Q: What does DFT (PBEsol) give for tetragonal AgAl3As2Se2 (space group #115)?
A: The ΔHf is -0.49 eV/atom.

Task: estimate the LAK result for orthorhombic EuCdGeS4 (space group #40).
Answer: ΔHf -1.16 eV/atom

Task: estimate the HSE06 hybrid DFT result for InAlTe2 (space group R-3m) (remark: doubtful: it includes the strain energy of another functional's geometry).
Answer: ΔHf -0.36 eV/atom

Task: estimate the DFT (PBEsol) result for orthorhombic Sr2CaPdAl3Ge2 (space group #38).
Answer: ΔHf -0.59 eV/atom

Task: estimate the SOGGA result for rhombohedral Ba2RhCu2 (space group #166).
Answer: ΔHf -0.03 eV/atom

Task: estimate the r2SCAN meta-GGA result for trigonal CaMg(SO4)2 (space group #164).
Answer: ΔHf -2.22 eV/atom

Task: estimate the r2SCAN meta-GGA result for ussingite (Na2AlSi3O8(OH)).
Answer: ΔHf -2.75 eV/atom

Task: estimate the r2SCAN meta-GGA result for tetragonal LaScAu4 (space group #123).
Answer: ΔHf -0.79 eV/atom

Task: estimate the HSE06 hybrid DFT result for ZnPtPd2 (space group P4/mmm) (remark: doubtful: it includes the strain energy of another functional's geometry).
Answer: ΔHf -0.41 eV/atom

Task: estimate the r2SCAN meta-GGA result for rhombohedral Sc4RuIr2Sn (space group #166).
Answer: ΔHf -0.85 eV/atom

Q: What does r2SCAN meta-GGA give for tetragonal ZrCo4Ge2 (space group #136)?
A: The ΔHf is -0.29 eV/atom.

Task: estimate the r2SCAN meta-GGA result for MgHf2Ag (space group P4mm).
Answer: ΔHf -0.10 eV/atom

Q: What does r2SCAN meta-GGA give for tetragonal LaCuNb2O7Br (space group #123)?
A: The ΔHf is -2.70 eV/atom.

Q: What does r2SCAN meta-GGA give for orthorhombic YPd6Zn5 (space group #65)?
A: The ΔHf is -0.62 eV/atom.

Task: estimate the r2SCAN+rVV10 result for triclinic (O2)6Al12(F2)F46 (space group #2).
Answer: ΔHf -2.63 eV/atom

Q: What does MACE-MPA-0 (machine-learned potential) give for orthorhombic Ta3WNi2 (space group #42)?
A: The ΔHf is -0.18 eV/atom.

Q: What does r2SCAN+D3(BJ) give for trigonal Zr2SnPtTe8 (space group #156)?
A: The ΔHf is -0.67 eV/atom.

Task: estimate the r2SCAN meta-GGA result for trigonal KPbIrH6 (space group #156).
Answer: ΔHf -0.21 eV/atom

Q: What does r2SCAN+rVV10 give for BaP4Te2 (space group Pnma)?
A: The ΔHf is -0.64 eV/atom.

Q: What does r2SCAN meta-GGA give for rhombohedral Ra2EuB6O12 (space group #148)?
A: The ΔHf is -2.87 eV/atom.

Q: What does MACE-MPA-0 (machine-learned potential) give for Fe4Co5 (space group I4/mmm)?
A: The ΔHf is -0.02 eV/atom.

Task: estimate the r2SCAN meta-GGA result for monoclinic Mg2CdZnSe4 (space group #8).
Answer: ΔHf -1.12 eV/atom

Q: What does r2SCAN meta-GGA give for cubic PtAsP (space group #198)?
A: The ΔHf is -0.68 eV/atom.

Q: What does r2SCAN meta-GGA give for AuCu3-type YTl3 (space group Pm-3m)?
A: The ΔHf is -0.30 eV/atom.

Task: estimate the PET-OMAD-S (machine-learned potential) result for tetragonal In2BP3 (space group #119).
Answer: ΔHf 0.04 eV/atom

Task: estimate the r2SCANh result for Ruddlesden–Popper Sr3Ti2O7 (space group #139).
Answer: ΔHf -3.42 eV/atom

Task: estimate the r2SCAN+SOC result for rhombohedral BaZn2Si (space group #160).
Answer: ΔHf -0.22 eV/atom

Task: estimate the r2SCAN meta-GGA result for tetragonal NaZn2GaS4 (space group #121).
Answer: ΔHf -1.01 eV/atom

Task: estimate the r2SCAN+U result for trigonal NaBaPuCl6 (space group #163).
Answer: ΔHf -2.49 eV/atom

Task: estimate the r2SCAN+rVV10 result for monoclinic C2H3CuN4S (space group #14).
Answer: ΔHf 0.10 eV/atom

Task: estimate the r2SCAN+rVV10 result for monoclinic SiTeS4 (space group #14).
Answer: ΔHf -0.35 eV/atom

Task: estimate the HSE06 hybrid DFT result for monoclinic BaAs3 (space group #12).
Answer: ΔHf -0.74 eV/atom